Calculations on K2PtH4 [P42/mnm] with r2SCAN shifted to the HSE06 gap yield a lowest photon energy with direct absorption coefficient α_dir ≥ 1 μm⁻¹ of 4.48 eV, a calculated absorption onset relative to the band gap of 0.04 eV, a lowest photon energy with direct absorption coefficient α_dir ≥ 10 μm⁻¹ of 4.58 eV, a linear absorption coefficient (direct transitions, 589 nm) of 0.00 per μm and a maximum theoretical PV efficiency for a 0.5-micrometer-thick absorber (direct absorption only) of 0.0 %.
With r2SCAN+rVV10 shifted to the HSE06 gap, we obtain for SrGeS₃ [C2/m, no. 12] a lowest photon energy with direct absorption coefficient α_dir ≥ 1 μm⁻¹ of 3.41 eV, a calculated absorption onset relative to the band gap of 0.43 eV, a lowest photon energy with direct absorption coefficient α_dir ≥ 10 μm⁻¹ of 3.95 eV, a linear absorption coefficient (direct transitions, 589 nm) of 0.00 per μm and a maximum theoretical PV efficiency for a 0.5-micrometer-thick absorber (direct absorption only) of 1.5 %.
With r2SCAN+rVV10 shifted to the HSE06 gap, we obtain for VHgLiO₄ [P-42₁m, no. 113] a lowest photon energy with direct absorption coefficient α_dir ≥ 1 μm⁻¹ of 4.17 eV, a calculated absorption onset relative to the band gap of 0.27 eV, a lowest photon energy with direct absorption coefficient α_dir ≥ 10 μm⁻¹ of 4.52 eV, a linear absorption coefficient (direct transitions, 589 nm) of 0.00 per μm and a maximum theoretical PV efficiency for a 0.5-micrometer-thick absorber (direct absorption only) of 0.0 %.
Calculations on TaFeLi₄O₆ [C2, no. 5] with r2SCAN+U shifted to the HSE06 gap yield a lowest photon energy with direct absorption coefficient α_dir ≥ 1 μm⁻¹ of 3.97 eV, a calculated absorption onset relative to the band gap of 0.11 eV, a lowest photon energy with direct absorption coefficient α_dir ≥ 10 μm⁻¹ of 4.76 eV, a linear absorption coefficient (direct transitions, 589 nm) of 0.00 per μm and a maximum theoretical PV efficiency for a 0.5-micrometer-thick absorber (direct absorption only) of 0.0 %.
With r2SCAN shifted to the HSE06 gap, we obtain for CaCs₂H₂F₂ [I4/mmm, no. 139] a lowest photon energy with direct absorption coefficient α_dir ≥ 1 μm⁻¹ of 4.62 eV, a calculated absorption onset relative to the band gap of 0.05 eV, a lowest photon energy with direct absorption coefficient α_dir ≥ 10 μm⁻¹ of 5.04 eV, a linear absorption coefficient (direct transitions, 589 nm) of 0.00 per μm and a maximum theoretical PV efficiency for a 0.5-micrometer-thick absorber (direct absorption only) of 0.0 %.
Calculations on K₄GeP₄S₁₂ [C2/c, no. 15] with r2SCAN+rVV10 shifted to the HSE06 gap yield a lowest photon energy with direct absorption coefficient α_dir ≥ 1 μm⁻¹ of 3.30 eV, a calculated absorption onset relative to the band gap of 0.14 eV, a lowest photon energy with direct absorption coefficient α_dir ≥ 10 μm⁻¹ of 3.90 eV, a linear absorption coefficient (direct transitions, 589 nm) of 0.00 per μm and a maximum theoretical PV efficiency for a 0.5-micrometer-thick absorber (direct absorption only) of 2.2 %.
With r2SCAN+rVV10 shifted to the HSE06 gap, we obtain for C10H18O4Sn2 [P-1] a lowest photon energy with direct absorption coefficient α_dir ≥ 1 μm⁻¹ of 4.76 eV, a calculated absorption onset relative to the band gap of 0.30 eV, a lowest photon energy with direct absorption coefficient α_dir ≥ 10 μm⁻¹ of 4.85 eV, a linear absorption coefficient (direct transitions, 589 nm) of 0.00 per μm and a maximum theoretical PV efficiency for a 0.5-micrometer-thick absorber (direct absorption only) of 0.0 %.
With r2SCAN+rVV10 shifted to the HSE06 gap, we obtain for CeKGeS₄ [P2₁, no. 4] a lowest photon energy with direct absorption coefficient α_dir ≥ 1 μm⁻¹ of 3.35 eV, a calculated absorption onset relative to the band gap of 0.11 eV, a lowest photon energy with direct absorption coefficient α_dir ≥ 10 μm⁻¹ of 5.32 eV, a linear absorption coefficient (direct transitions, 589 nm) of 0.00 per μm and a maximum theoretical PV efficiency for a 0.5-micrometer-thick absorber (direct absorption only) of 1.1 %.
With r2SCAN shifted to the HSE06 gap, we obtain for CdTaBF₁₀ [P2₁/c, no. 14] a lowest photon energy with direct absorption coefficient α_dir ≥ 1 μm⁻¹ of 8.37 eV, a calculated absorption onset relative to the band gap of 0.06 eV, a lowest photon energy with direct absorption coefficient α_dir ≥ 10 μm⁻¹ of 8.56 eV, a linear absorption coefficient (direct transitions, 589 nm) of 0.00 per μm and a maximum theoretical PV efficiency for a 0.5-micrometer-thick absorber (direct absorption only) of 0.0 %.
With r2SCAN shifted to the HSE06 gap, we obtain for AlAgSiO₄ [R3c, no. 161] a lowest photon energy with direct absorption coefficient α_dir ≥ 1 μm⁻¹ of 5.37 eV, a calculated absorption onset relative to the band gap of 1.14 eV, a lowest photon energy with direct absorption coefficient α_dir ≥ 10 μm⁻¹ of 7.20 eV, a linear absorption coefficient (direct transitions, 589 nm) of 0.00 per μm and a maximum theoretical PV efficiency for a 0.5-micrometer-thick absorber (direct absorption only) of 0.0 %.
With r2SCAN+U shifted to the HSE06 gap, we obtain for LaFe4Cm3O12 [Pm] a lowest photon energy with direct absorption coefficient α_dir ≥ 1 μm⁻¹ of 3.67 eV, a calculated absorption onset relative to the band gap of 0.03 eV, a lowest photon energy with direct absorption coefficient α_dir ≥ 10 μm⁻¹ of 3.84 eV, a linear absorption coefficient (direct transitions, 589 nm) of 0.00 per μm and a maximum theoretical PV efficiency for a 0.5-micrometer-thick absorber (direct absorption only) of 0.7 %.
With r2SCAN+rVV10 shifted to the HSE06 gap, we obtain for C7H5MgNO5 [P21/c] a lowest photon energy with direct absorption coefficient α_dir ≥ 1 μm⁻¹ of 4.64 eV, a calculated absorption onset relative to the band gap of 0.07 eV, a lowest photon energy with direct absorption coefficient α_dir ≥ 10 μm⁻¹ of 4.91 eV, a linear absorption coefficient (direct transitions, 589 nm) of 0.00 per μm and a maximum theoretical PV efficiency for a 0.5-micrometer-thick absorber (direct absorption only) of 0.0 %.